Simulation summary

## CsAgHgTe2 (space group C2/m)
r2SCAN+rVV10 results
closest Hg–Te contact distance: 2.76 Å
closest Ag–Te contact distance: 2.79 Å
closest Cs–Te contact distance: 3.73 Å

## K2LiAgF6 (space group Fm-3m)
DFT (r2SCAN) results
closest Li–F contact distance: 2.01 Å
closest Ag–F contact distance: 2.07 Å
closest K–F contact distance: 2.89 Å

## Zr5Ni2Rh (space group I4/mcm)
DFT (r2SCAN) results
shortest Ni–Ni distance: 2.37 Å
closest Zr–Ni contact distance: 2.57 Å
closest Zr–Rh contact distance: 2.80 Å

## Mo3FeRh6 (space group P2_1/m)
DFT (r2SCAN) results
shortest Rh–Rh distance: 2.65 Å
closest Fe–Rh contact distance: 2.66 Å
closest Mo–Fe contact distance: 2.66 Å
closest Mo–Rh contact distance: 2.67 Å

## Ti4GaGeN2 (space group P-6m2)
DFT (r2SCAN) results
closest Ti–N contact distance: 2.08 Å
closest Ti–Ge contact distance: 2.69 Å
closest Ti–Ga contact distance: 2.77 Å

## YTa2Si2 (space group I4/mmm)
DFT (r2SCAN) results
shortest Si–Si distance: 2.38 Å
closest Ta–Si contact distance: 2.64 Å
closest Y–Si contact distance: 3.08 Å

## Ti2WIn (space group P4/mmm)
DFT (r2SCAN) results
closest Ti–W contact distance: 2.73 Å
closest Ti–In contact distance: 2.94 Å

## C12H10O12Pb3 (space group C2/c)
r2SCAN+rVV10 results
closest H–C contact distance: 1.09 Å
closest C–O contact distance: 1.26 Å
closest Pb–O contact distance: 2.37 Å

## CaPdSb (space group Pnma)
DFT (r2SCAN) results
closest Pd–Sb contact distance: 2.70 Å
closest Ca–Pd contact distance: 3.17 Å

## C10H10Br6CuN2 (space group P-1)
r2SCAN+rVV10 results
closest N–H contact distance: 1.03 Å
closest H–C contact distance: 1.08 Å
shortest C–C distance: 1.38 Å
closest C–Br contact distance: 1.88 Å
closest Cu–Br contact distance: 2.37 Å

## Zr3Rh2Au3 (space group P-62m)
DFT (r2SCAN) results
closest Zr–Rh contact distance: 2.72 Å
closest Rh–Au contact distance: 2.85 Å

## magnetoplumbite-type barium hexaferrite
r2SCAN+U results
closest Fe–O contact distance: 1.86 Å
closest Ba–O contact distance: 2.88 Å

## Zr5Ga2Si2 (space group Cmce)
DFT (r2SCAN) results
shortest Si–Si distance: 2.46 Å
closest Zr–Si contact distance: 2.72 Å
closest Zr–Ga contact distance: 2.80 Å

## LaPd5Sn (space group P4/mmm)
DFT (r2SCAN) results
closest Pd–Sn contact distance: 2.66 Å
closest La–Pd contact distance: 2.97 Å

## Ba3LaTi4O12 (space group P4/mmm)
r2SCAN+U results
closest Ti–O contact distance: 1.97 Å
closest La–O contact distance: 2.73 Å
closest Ba–O contact distance: 2.80 Å

## YMgZn (space group P-62m)
DFT (r2SCAN) results
closest Mg–Zn contact distance: 2.77 Å
closest Y–Zn contact distance: 3.07 Å

## Cs2BeBr4 (space group Pnma)
r2SCAN+rVV10 results
closest Be–Br contact distance: 2.18 Å
closest Cs–Br contact distance: 3.54 Å

## ErRu2Ge2 (space group I4/mmm)
DFT (r2SCAN) results
closest Ru–Ge contact distance: 2.41 Å
closest Er–Ru contact distance: 3.22 Å

## Li7PaSe6 (space group R3)
DFT (r2SCAN) results
closest Li–Se contact distance: 2.52 Å
closest Pa–Se contact distance: 2.77 Å

## Rb3HoY2Te6 (space group C2/m)
r2SCAN+rVV10 results
closest Ho–Te contact distance: 3.08 Å
closest Y–Te contact distance: 3.10 Å
closest Rb–Te contact distance: 3.60 Å

## CaAgSb (space group P-62m)
DFT (r2SCAN) results
closest Ag–Sb contact distance: 2.89 Å
closest Ca–Sb contact distance: 3.16 Å

## C2H4CdCl2N4 (space group P2_1/c)
r2SCAN+rVV10 results
closest N–H contact distance: 1.01 Å
closest C–N contact distance: 1.17 Å
closest Cd–N contact distance: 2.32 Å
closest H–Cl contact distance: 2.32 Å
closest Cd–Cl contact distance: 2.59 Å

## CaNi3(CO3)4 (space group R32)
r2SCAN+U results
closest C–O contact distance: 1.28 Å
closest Ni–O contact distance: 2.02 Å
closest Ca–O contact distance: 2.38 Å

## Cu5Zn4In (space group P4/mmm)
DFT (r2SCAN) results
closest Cu–Zn contact distance: 2.53 Å
closest Cu–In contact distance: 2.79 Å

## Ta14WIr (space group Cmmm)
DFT (r2SCAN) results
closest Ta–W contact distance: 2.77 Å
closest Ta–Ir contact distance: 2.78 Å
shortest Ta–Ta distance: 2.83 Å

## CoRuAl2 (space group P4/mmm)
DFT (r2SCAN) results
closest Co–Al contact distance: 2.50 Å
closest Ru–Al contact distance: 2.55 Å

## YCu6O8 (space group Fm-3m)
DFT (r2SCAN) results
closest Cu–O contact distance: 1.92 Å
closest Y–O contact distance: 2.31 Å

## Cr2C (dichromium carbide) (space group P-3m1)
DFT (r2SCAN) results
closest Cr–C contact distance: 1.97 Å

## Zr4PdN2 (space group Cmcm)
DFT (r2SCAN) results
closest Zr–N contact distance: 2.27 Å
closest Zr–Pd contact distance: 2.68 Å

## Sr2Rh4BiSb3 (space group P-4m2)
DFT (r2SCAN) results
closest Rh–Sb contact distance: 2.61 Å
closest Rh–Bi contact distance: 2.69 Å
closest Sr–Rh contact distance: 3.48 Å

## Sc2ZrFe (space group Cmcm)
DFT (r2SCAN) results
closest Zr–Fe contact distance: 2.58 Å
closest Sc–Fe contact distance: 2.71 Å

## NbMnNi2 (space group P4/mmm)
DFT (r2SCAN) results
closest Nb–Mn contact distance: 2.59 Å
shortest Ni–Ni distance: 2.59 Å